Calculated properties

K2Mn3S4 [No. 13], neutral interstitial H atom (H_i), 36-atom cell
functional: r²SCAN
remark: not the ground state
largest host-atom relaxation distance: 0.454 angstrom

BeCrLa3S7 [No. 173]
functional: HSE
optical permittivity ε_opt: 6.34
n: 2.52
birefringence δ: 0.060
normal-incidence reflectance below the band gap: 0.186
electronic polarisability: 41.0 Å³ per formula unit

a-Sn0.66Si0.27Zn0.07O1.93
functional: r2SCAN+rVV10
remark: a learned potential made the glass
harmonic vibrational heat capacity per unit mass at 100 K: 0.175 J/(g K)
harmonic vibrational heat capacity per unit mass at 150 K: 0.262 J/(g K)
harmonic vibrational heat capacity per unit mass at 200 K: 0.331 J/(g K)
harmonic vibrational heat capacity per unit mass at 250 K: 0.385 J/(g K)
harmonic vibrational heat capacity per unit mass at 300 K: 0.427 J/(g K)
harmonic vibrational heat capacity per unit mass at 400 K: 0.484 J/(g K)

Cu3Fe4LuO12 [No. 204]
functional: r2SCAN+U
calculated minimum direct energy gap: 0.96 eV

NaO6PtTe [No. 163]
functional: r²SCAN
E_f: -1.01 eV atom⁻¹

AuGeLa4N [No. 63]
functional: r²SCAN
plasma frequency: 0.66 eV
Fermi velocity vF (rms): 2.06 ×10⁵ m/s
resistivity–mean free path product (ρλ): 259 ×10⁻¹⁶ Ω m²
ωp,min: 0.58 eV
largest intraband plasma frequency: 0.78 eV
ρλ product along the best axis: 204 ×10⁻¹⁶ Ω m²

MgPt3Si4Sr2 [No. 115]
functional: r²SCAN
Mg NQCC (absolute value): 1.29 MHz
highest nuclear quadrupole resonance frequency of magnesium: 0.387 MHz

diindium trioxide (In2O3) [No. 12]
functional: r²SCAN
Fröhlich coupling constant for electrons: 1.09
Eb of the large electron polaron: 62.3 meV
electron large-polaron effective mass: 0.231 mₑ
mode-averaged longitudinal polar-optical phonon energy: 56 meV
optical dielectric constant entering the Fröhlich polaron model: 4.50
zero-frequency permittivity ε(0) used in polaron modelling: 15.6

MnNb3 [No. 225]
functional: r²SCAN
orbital-resolved DOS at EF for Nb 4d (eV⁻¹ per Nb atom): 0.77
orbital-resolved DOS at EF for Mn 3d (eV⁻¹ per Mn atom): 1.01

difluorophenol (C6H4F2O) [No. 19]
functional: r2SCAN+rVV10
distance to the convex hull: 311 meV per atom
E_coh: 5.11 eV atom⁻¹
mass density: 1.71 g/cc

Mg2P2Zn [No. 156]
functional: r2SCAN+rVV10
mass density: 3.22 g/cc
decomposition energy (negative if stable): 12 meV per atom
E_coh: 3.12 eV atom⁻¹

Co2Mn3O24P6Sn [No. 1]
functional: r2SCAN+U
onset of opposite-spin states below the top of the valence band: 1.04 eV
opposite-spin conduction band edge above the CBM: 0.51 eV

Cu2Si2Y [No. 139]
functional: r²SCAN
bulk modulus: 125 GPa

SSeTl(42-3) [No. 5]
functional: r2SCAN+rVV10
surface energy: 0.35 J/m^2

Cu2Ni2Rh [No. 12]
functional: r2SCAN with spin–orbit coupling
Ni orbital moment for magnetization along the b axis: 0.048 μ_B

AuMg3(10-11) [No. 194], terminated by Mg over 2 Mg
functional: r²SCAN
work function φ: 3.37 eV

Ba3ZnO4 [R-3c]
functional: PBEsol, with HSE06's band energies
product of the electron mobility and the 3/2 power of the relative DOS effective mass: 27 cm²/Vs
c-axis electron mobility (tetragonal, trigonal or hexagonal): 8 cm²/Vs

Cu2ZnGeTe4 [I-42m]
functional: HSE
calculated smallest valence-to-conduction band gap at the same k-point: 0.567 eV

chalcopyrite CuInSe2 [I-42d]
functional: rVV10
c33: 69.3 GPa
c44: 28.1 GPa
c66: 28.1 GPa

BaCuScSeTe2 [No. 63]
functional: r2SCAN+rVV10
effective hole mass parallel to a: 0.24 mₑ
mh* (∥ b): 0.74 mₑ
mh* along c: 1.0 mₑ

C11H7Cl2NS [P21]
functional: r2SCAN+rVV10
average electron effective mass: 4.50 mₑ

Ag3F12KLi4 [No. 204]
functional: r²SCAN
K 3p orbital occupancy per atom: 6.0
centroid of the occupied K 3p PDOS (EF = 0): -10.63 eV
Ag 4d orbital occupancy per atom: 9.0
centroid of the occupied Ag 4d PDOS (EF = 0): -3.18 eV
F 2p orbital occupancy per atom: 5.6
centroid of the occupied F 2p PDOS (EF = 0): -3.32 eV

NScZr [No. 156]
functional: r²SCAN
Zr NQCC (absolute value): 15.2 MHz
highest nuclear quadrupole resonance frequency of zirconium: 4.55 MHz
electric field gradient (EFG) Vzz at nitrogen nuclei: -0.14 ×10²¹ V/m²
quadrupole asymmetry parameter for nitrogen: 0.00
N NQCC (absolute value): 0.071 MHz
highest nuclear quadrupole resonance frequency of nitrogen: 0.053 MHz

K2La2O(BO3)2 [P21/c]
functional: r²SCAN
rigidity modulus: 37.0 GPa
Young's modulus E: 96.3 GPa
Poisson's ratio ν: 0.30
mass density: 4.41 g/cc
inverse volume compressibility: 80.4 GPa
elastic anisotropy (universal index): 0.05